Calculated properties

- Cu2Ba2P2Te2O13 (space group C2/c): r²SCAN+U zz component of the Te electric-field-gradient tensor in its principal axis system -49.2 ×10²¹ V/m², EFG asymmetry parameter η at the Te site 0.53